Computed values

compound & space group & case & method & result \\
\hline
Mg4Ag5Zn & - & (110) film, about 9 Å thick, with Al for the outermost Mg & optB88-vdW & N(E) within ~0.2 eV of E_F 0.336 states/eV per atom \\
Ti2RuAgAl2 & P-6m2 & - & PBEsol & N(E) within ~0.2 eV of E_F 0.604 states/eV per atom; polycrystalline shear modulus in the Voigt-Reuss-Hill approximation 47.22 GPa; E_Hill 128.0 GPa; elastic constant C11 257.4 GPa; elastic constant C12 132.6 GPa; elastic constant C13 90.27 GPa \\